First-principles data

Crystal	Symmetry	System	Method	Frequency below which heat is carried in 100 nm grains (50%) [cm-1]	Frequency below which heat is carried in 100 nm grains (90%) [cm-1]
tetragonal In2GeTe	I-42d	at 600 K	r²SCAN+rVV10	38	91
orthorhombic BeZnTe2	Pmc21	at 600 K	r²SCAN+rVV10	61	112